{"compound": "Mn2Co4Ga", "space_group": "R-3m, rhombohedral", "method": "r2SCAN", "net moment [μB/formula unit]": 11.18}
{"compound": "CsIn2MoF8", "space_group": "P-1", "method": "r²SCAN+U", "magnetic moment per formula unit [μB]": 0.00}
{"compound": "In5Te4Br", "space_group": "I4/mmm, tetragonal", "method": "r2SCAN", "total magnetic moment per formula unit [μB]": 0.00}
{"compound": "TlAlO2", "space_group": "C222_1, orthorhombic", "method": "HSE06", "magnetic moment per formula unit [μB]": 0.00}
{"compound": "Cu5GaO4", "space_group": "P-3m1", "method": "HSE06", "total spin moment per formula unit [μB]": 0.00}
{"compound": "HfZr5N3", "space_group": "Cmmm, orthorhombic", "method": "r2SCAN", "magnetic moment [μB/formula unit]": 0.00}
{"compound": "lithium cobalt oxide", "space_group": "P4/mmm, tetragonal", "method": "PBE+U", "remark": "another spin order may be lower", "total magnetic moment per formula unit [μB]": 3.69}
{"compound": "TaWO6", "space_group": "Fm-3m, cubic", "method": "r2SCAN", "magnetic moment [μB per formula unit]": 1.00}